DFT results

AlO3Sc perovskite (Pnma); rVV10; conventional cell volume (20 atoms): 192.2 Å³
In3AuP4 (Pmmm); PET-MAD-S 1.6 (machine-learned potential); unit cell volume: 166.2 Å³; number of formula units Z: 1
BiFe2LaO6 (R3); r2SCAN; unit cell volume (hexagonal axes, 30 atoms): 367.5 Å³; volume per atom: 12.25 Å³
HfN3Zr2 (I4/mmm); optB88-vdW; cell volume (Z = 2): 143.8 Å³